| compound | symmetry | theory | result |
|---|---|---|---|
| La4SiPTe2 | P2/m, #10 | r²SCAN+rVV10 | N(EF) with SOC 0.32 per eV per atom |
| IrIn | C2/m, #12 | r2SCAN meta-GGA | N(EF) with SOC 0.53 per eV per atom |
| Hf3MnN | Cmcm | r2SCAN meta-GGA | N(EF) with SOC 0.65 per eV per atom; cohesive energy per atom with spin-orbit coupling (SOC) 6.07 eV atom⁻¹ |
| Ir2GaAl | P4/mmm, #123 | r2SCAN meta-GGA | N(EF) with SOC 0.24 per eV per atom |
| Pt2ZrGa | Fm-3m, #225 | r2SCAN meta-GGA | N(EF) with SOC 0.54 per eV per atom |
| Na3CrV2Te6 | C2/m, #12 | r²SCAN+rVV10 | N(EF) with SOC 0.30 per eV per atom |
| Ta4Nb4V | I4/mmm, #139 | r2SCAN meta-GGA | N(EF) with SOC 1.11 per eV per atom; cohesive energy per atom with spin-orbit coupling (SOC) 6.68 eV atom⁻¹ |
| La3O4Te | P4/mmm, #123 | r2SCAN meta-GGA | N(EF) with SOC 0.30 per eV per atom |
| Na3Mn2ThSe6 | C2/m, #12 | r2SCAN meta-GGA | N(EF) with SOC 0.32 per eV per atom |
| Ta5V | Cmcm, #63 | r2SCAN meta-GGA | N(EF) with SOC 0.49 per eV per atom; cohesive energy per atom with spin-orbit coupling (SOC) 7.00 eV atom⁻¹ |
| HfZr3N | Cm, #8 | r2SCAN meta-GGA | N(EF) with SOC 0.41 per eV per atom; cohesive energy per atom with spin-orbit coupling (SOC) 6.31 eV atom⁻¹ |
| Ni9ZnSb2 | P4/mmm | r2SCAN meta-GGA | N(EF) with SOC 0.50 per eV per atom |
| AgAuAl | I4mm, #107 | r2SCAN meta-GGA | N(EF) with SOC 0.24 per eV per atom |
| CaAcMg2 | Fm-3m, #225 | r2SCAN meta-GGA | N(EF) with SOC 0.99 per eV per atom |
| Ta3Fe2 | P4/mmm, #123 | r2SCAN meta-GGA | N(EF) with SOC 0.64 per eV per atom; cohesive energy per atom with spin-orbit coupling (SOC) 6.39 eV atom⁻¹ |
| Cs3Pb2CuCl9 | P-3m1 | r²SCAN+rVV10 | N(EF) with SOC 0.13 per eV per atom |
| InPuOS2 | P4/nmm, #129 | r2SCAN meta-GGA | N(EF) with SOC 0.52 per eV per atom |
| FePt5 | Amm2, #38 | r2SCAN meta-GGA | N(EF) with SOC 0.84 per eV per atom; cohesive energy per atom with spin-orbit coupling (SOC) 5.18 eV atom⁻¹ |
| Ca2Pt4Ge3As | P-4m2, #115 | r2SCAN meta-GGA | N(EF) with SOC 0.43 per eV per atom |
| TaMnFeCo | F-43m | r2SCAN meta-GGA | N(EF) with SOC 0.46 per eV per atom; cohesive energy per atom with spin-orbit coupling (SOC) 5.13 eV atom⁻¹ |
| Pd12Ga3Sb | P4/mmm, #123 | r2SCAN meta-GGA | N(EF) with SOC 0.68 per eV per atom |
| Sr2LaNpP4 | P2/m, #10 | r²SCAN+rVV10 | N(EF) with SOC 0.24 per eV per atom |
| Sr2Cu4SnAs3 | P-4m2, #115 | r2SCAN meta-GGA | N(EF) with SOC 0.32 per eV per atom |
| BaSn2Bi | Cmcm, #63 | r²SCAN+rVV10 | N(EF) with SOC 0.54 per eV per atom |